Computed values

With r2SCAN+rVV10, we obtain for FrNa2Bi (Pmmn) a hole effective mass along a of 0.32 mₑ, a hole mass along the b-axis of 1.8 mₑ and a hole effective mass along c of 11 mₑ.
Calculations on AgCuSb₂Sr₂ (P-6m2) with r2SCAN+rVV10 yield an in-plane (ab) hole effective mass of 0.11 mₑ and a hole effective mass along c of 0.64 mₑ.
With r2SCAN+rVV10, we obtain for KAg5Cl8 (P-1) a hole eff. mass (14° from [1−1−1]) of 1.1 mₑ, a hole eff. mass (9° from [01−1]) of 4.3 mₑ and a mh* (23° from a) of 8.8 mₑ.
Calculations on GeO₆SnV (P4₂nm) with r2SCAN+U yield an in-plane (ab) hole effective mass of 5.7 mₑ and a hole effective mass along c of 10 mₑ.
Calculations on Bi4Cu3V2O14 (P-1) with r2SCAN yield a hole mass along the b-axis of 4.1 mₑ.
Calculations on BrClI (P1) with r2SCAN+rVV10 yield a hole eff. mass (6° from [01−1]) of 0.31 mₑ, a hole eff. mass (6° from [111]) of 2.7 mₑ and a mh at 16° to the (100) plane normal of 18 mₑ.
Calculations on Br₆In₂NpTl (R3) with r2SCAN+rVV10 yield a hole effective mass along c of 20 mₑ.
With r2SCAN+rVV10, we obtain for KNaCd2Br6 (R3) an in-plane (ab) hole effective mass of 2.8 mₑ and a hole effective mass along c of 1.4 mₑ.
With r2SCAN, we obtain for AlCmO₃ (R-3c) an in-plane (ab) hole effective mass of 2.0 mₑ and a hole effective mass along c of 2.3 mₑ.
Calculations on K3LiNp2O6 (C2/m) with r2SCAN yield a hole effective mass along a of 22 mₑ.
With r2SCAN, we obtain for F₅NaPt (C2/c) a mh at 3° to the (100) plane normal of 5.5 mₑ, a hole mass along the b-axis of 9.2 mₑ and a mh* (3° from c) of 25 mₑ.
Calculations on Fe₂KRbSe₄ (C2) with r2SCAN+rVV10 yield a mh* (13° from c) of 0.64 mₑ, a hole mass along the b-axis of 1.1 mₑ and a mh at 13° to the (100) plane normal of 4.8 mₑ.
Calculations on Ni3Pa2O8 (C2/m) with r2SCAN+U yield a hole effective mass at 7° from the normal to the ab plane of 6.1 mₑ and a mh* (7° from a) of 34 mₑ.
Calculations on C₁₄H₁₄Mn₂N₂O₁₆P₂ (P-1) with r2SCAN+rVV10 yield an effective mass of holes at 6° to the ac-plane normal of 31 mₑ.
Calculations on Ba₃CuO₉Ta₂ (C2/m) with r2SCAN yield a hole mass along the b-axis of 0.94 mₑ and a hole eff. mass (19° from [10−1]) of 1.1 mₑ.
Calculations on C₁₀H₁₂N₄O₅S₂Zn (C2/c) with r2SCAN+rVV10 yield a hole effective mass along a of 5.1 mₑ, a hole effective mass perpendicular to the ab plane of 30 mₑ and a hole mass along the b-axis of 40 mₑ.